According to HSE06, S_Si in diamond cubic silicon (Fd-3m) (remark: shallow levels aren't counted) has a highest stable charge of 2 e and a lowest stable charge of 0 e. According to HSE06, Sb_Al in ordered AlSb0.125As0.875 (F-43m) (site 16e at 0.62 0.62 0.62) (remark: further charges may be stable) has a transition level above valence band (+2/+1) of 0.64 eV, a transition level below conduction band (+2/+1) of 1.06 eV, a transition level above valence band (+1/0) of 1.08 eV and a transition level below conduction band (+1/0) of 0.61 eV.